## Ir(111) deposited on β-gallia-type Ga<sub>2</sub>O<sub>3</sub>(010)
r2SCAN+rVV10 results
equilibrium interfacial distance d<sub>0</sub>: 2.04 angstrom

## MoCoRu<sub>2</sub> (P4/mmm)
r2SCAN + SOC results
orbital magnetic moment of cobalt with spins along the b axis: 0.058 μ_B
orbital contribution to the Co magnetic moment with spins oriented along the a axis: 0.060 μ_B

## Ti<sub>2</sub>NiPtCu<sub>2</sub>Al<sub>2</sub> (P-4m2)
r²SCAN results
E<sub>f</sub>: -0.63 eV per atom

## PdTeO<sub>4</sub> (P2<sub>1</sub>/c)
r²SCAN results
C<sub>11</sub>: 208 GPa
C<sub>12</sub>: 129 GPa
C<sub>13</sub>: 129 GPa
C<sub>22</sub>: 199 GPa
C<sub>23</sub>: 126 GPa
C<sub>33</sub>: 323 GPa

## K2GaH5 (P4/mmm), on the lattice of K2AlH5
MS2 results
calculated min. direct gap: 2.136 eV

## RbTaSI<sub>4</sub> (C2)
r2SCAN+D3(BJ) results
volume per atom: 37.4 A^3/atom

## K2CdO2 (Pbcn)
r²SCAN results
average on-site harmonic force constant for potassium: 47 N/m
average on-site harmonic force constant for cadmium: 147 N/m
average on-site harmonic force constant for oxygen: 101 N/m

## HfZrO (P2<sub>1</sub>/c)
r²SCAN results
hafnium 5d density of states at the Fermi energy per eV per hafnium atom: 0.34
zirconium 4d density of states at the Fermi energy per eV per zirconium atom: 0.40
oxygen 2p density of states at the Fermi energy per eV per oxygen atom: 0.023

## amorphous Zr<sub>18.18</sub>Al<sub>18.18</sub>O<sub>63.64</sub>, Hf<sub>Zr</sub> defect, mean over sites
HSE results
remark: this method failed its lab check; a learned potential made the glass; the carrier often lies away from the defect
(0/+) charge transition level above the VBM: 0.79 eV
(0/+) charge transition level below the CBM: 4.48 eV
(-/0) charge transition level above the VBM: 4.81 eV
(-/0) charge transition level below the CBM: 0.46 eV

## Nd<sub>3</sub>Pt<sub>2</sub> (R-3)
r²SCAN results
mean net atomic charge of Nd from Bader analysis: 1.30 e
mean net atomic charge of Pt from Bader analysis: -1.95 e

## WMo<sub>3</sub>Te<sub>2</sub>Se<sub>6</sub> (P3m1), CB electrons
HSE06 + SOC results
Seebeck coefficient at 300 K and a carrier concentration of 1e+18 cm⁻³: -502 μV K⁻¹
Seebeck coefficient at 300 K and a carrier concentration of 1e+19 cm⁻³: -306 μV K⁻¹
Seebeck coefficient at 300 K and a carrier concentration of 1e+20 cm⁻³: -130 μV K⁻¹
Seebeck coefficient at 300 K and a carrier concentration of 1e+21 cm⁻³: -52 μV K⁻¹

## CoNi<sub>4</sub>Cu<sub>11</sub> (P4/mmm)
r²SCAN results
E<sub>f</sub>: 0.01 eV per atom

## Ca<sub>2</sub>Pt<sub>7</sub>GaAs<sub>3</sub> (I-4m2)
r²SCAN results
absorption cross section per particle volume (C<sub>abs</sub>/V) for a small sphere immersed in water, 400 to 700 nm: 17 μm²/μm³
absorption cross section per particle volume (C<sub>abs</sub>/V) for a small sphere immersed in water, 700 to 1350 nm: 4.2 μm²/μm³

## Hf<sub>2</sub>FeNi (P4/mmm)
r2SCAN + SOC results
spin magnetization: 0.19 T

## Au<sub>2</sub>Be (I4/mmm)
r²SCAN results
gold 5d density of states at the Fermi energy per eV per gold atom: 0.090

## 2H-tungsten(IV) selenide, Zn<sub>W</sub> defect, in the growth that favours it most
r2SCAN+rVV10 with HSE06 band edges results
remark: further charges may be stable
E<sub>form</sub> (E<sub>F</sub> at midgap): 3.54 eV

## Mo<sub>3</sub>CrGa<sub>2</sub>C<sub>2</sub> (P3m1)
r²SCAN results
mean net atomic charge of Mo from Bader analysis: 0.83 e
mean net atomic charge of Cr from Bader analysis: 1.04 e
mean net atomic charge of Ga from Bader analysis: -0.28 e
mean net atomic charge of C from Bader analysis: -1.49 e

## ScZrGe<sub>4</sub> (Amm2)
r²SCAN results
absorptive part of the interband relative permittivity at 0.5 eV: 58
absorptive part of the interband relative permittivity at 0.75 eV: 31
absorptive part of the interband relative permittivity at 1 eV: 35
absorptive part of the interband relative permittivity at 1.25 eV: 37
absorptive part of the interband relative permittivity at 1.5 eV: 33
absorptive part of the interband relative permittivity at 2 eV: 23

## Ba<sub>2</sub>ZnAs<sub>2</sub> (Ibam)
G0W0 with spin-orbit coupling results
calculated VBM–CBM gap: 1.32 eV

## Pm-3n Mo3Ga(111) on P63/mmc Ho(0001)
r2SCAN+rVV10 results
separation work: 3.77 J/m²
d<sub>min</sub> (film–substrate): 2.95 angstrom
contact potential difference: 0.69 eV

## Tl<sub>3</sub>TeCl (C2/m)
r2SCAN + SOC results
valence-band spin-splitting energy: 0.00 meV
coefficient α of the SOC-induced valence-band spin splitting: 0.00 eV Å
magnitude of the conduction-band spin splitting: 0.00 meV
coefficient α of the linear-in-k spin splitting in the conduction band: 0.00 eV Å

## Ca<sub>5</sub>LaIn<sub>3</sub> (P6<sub>3</sub>/mcm)
r²SCAN results
In quadrupolar coupling magnitude: 104 MHz
highest nuclear quadrupole resonance frequency of indium: 16.2 MHz

## KNa<sub>3</sub>WO<sub>5</sub> (C2/m), at 300 K
r²SCAN results
cutoff frequency for 50% of the phonon heat transport in 100 nm grains: 56 cm^-1
cutoff frequency for 90% of the phonon heat transport in 100 nm grains: 290 cm^-1

## LiPbVO<sub>4</sub> (P2<sub>1</sub>/m)
r2SCAN+rVV10 results
effective mass of electrons in the layer plane: 2.1 m_0
electron effective mass for density of states calculations: 2.8 m_0
CB effective density of states at 300 K: 1.2e+20 cm⁻³
ΔE to next CB: 0.09 eV
valence-band hole effective mass: 3.3 m_0
in-plane hole mass: 4.5 m_0